Calculated properties

compound & space group & method & result \\
\hline
FFeI6Na4 & F-43m & r2SCAN+U+rVV10 & unit cell volume (48 atoms) 1912 Å³ \\
GePa3Se2 & Immm & r2SCAN+D4 & volume of the unit cell 286.4 Å³; number of formula units Z 2; volume per atom 23.87 Å³ \\
Br2Mn & Pnnm & r2SCAN+rVV10 & unit cell volume (6 atoms) 154.3 Å³ \\
chalcopyrite As2CdSi & I-42d & SevenNet-l3i5 (machine-learned potential) & volume of the unit cell 397.6 Å³; number of formula units Z 4 \\
Fe2O5Sr3 & Cmmm & DFT (PBEsol) & unit-cell volume (20 atoms) 269.9 Å³ \\
Co3Cr2Ni3S8 & F222 & PET-OMat-S (machine-learned potential) & cell volume 1106 Å³; number of formula units Z 4 \\
Al2As4BIn & Amm2 & DFT (PBEsol) & cell volume V 346.0 Å³; number of atoms in the cell 16 \\
B4CrTb & Cmmm & DFT (PBE) & unit cell volume 236.4 Å³; number of formula units Z 4 \\
GeZrSi2O8 & I-4m2 & SevenNet-0 (machine-learned potential) & conventional cell volume (Z = 2) 252.9 Å³ \\
Br6CaK2Pb & Fm-3m & B3LYP & unit cell volume 1647 Å³; number of formula units Z 4 \\
GdThC2Br & Cm & r2SCAN+rVV10 & cell volume 199.5 Å³; number of formula units Z 2; volume per atom 19.95 Å³ \\
CaCuLi3N2 & Imma & DFT (r2SCAN) & unit-cell volume 356.2 Å³; number of formula units Z 4 \\